First-principles data

Crystal & Symmetry & Functional & Remark & Magnetic moment [μB/formula unit] \\
\hline
strontium ruthenium arsenide SrRu$_{2}$As$_{2}$ & I4/mmm, no. 139 & r²SCAN & - & 0.00 \\
PbFeO3 & R-3 & r2SCAN+U & - & 4.11 \\
FeAl & Pm-3m & GGA-PBEsol & other calculations of this phase find no net moment & 0.73 \\
Ta2TiFe3Co3Si3 & Imm2 & r²SCAN & another spin order may be lower & 5.00 \\
CsCl-type NdCd & - & r²SCAN & 4f moments left out & 0.5 \\
ilmenite-type CuVO3 & R-3 & r2SCANh & - & 0.00 \\
HfPt$_{4}$ intermetallic & I4/m, no. 87 & r²SCAN & - & 0.00 \\
Ta3Zn & Fm-3m & r²SCAN & - & 0.00 \\
MoAl$_{12}$ intermetallic & Im-3, no. 204 & r²SCAN & - & 0.00 \\
holmium indium selenide Ho$_{4}$InSe$_{2}$ & Cmcm, no. 63 & r2SCAN+rVV10 & 4f moments left out & 0.00 \\
ScTiNi & Pnma & r²SCAN & - & 0.00 \\
copper chromium vanadium sulfide CuCr$_{4}$VS$_{8}$ & P3m1, no. 156 & r²SCAN & - & 0.00 \\